Simulation summary

formula & symmetry & case & functional & result \\
\hline
monoclinic ScGaN$_{2}$ & P2/m, #10 & -2.4% biaxial strain in the (100) plane & PET-OMAD-S (machine-learned potential) & lowest optical phonon at the zone centre (negative if imaginary) 103.8 cm⁻¹ \\
monoclinic Mg$_{2}$As$_{2}$S$_{4}$BrCl & Cm, #8 & on the lattice of Mg2Sb2S4BrCl & r2SCAN meta-GGA & lowest optical phonon at the zone centre (negative if imaginary) 27.17 cm⁻¹; mean electronic relative permittivity 6.144; long-wavelength refractive index (mean over directions) 2.479 \\
orthorhombic CoTeI & Pmmn, #59 & +2.4% uniaxial strain along [100] & DFT-LDA & lowest optical phonon at the zone centre (negative if imaginary) 56.03 cm⁻¹ \\
tetragonal PtInPb & P4/nmm, #129 & - & GGA-PBEsol & lowest optical phonon at the zone centre (negative if imaginary) 57.57 cm⁻¹ \\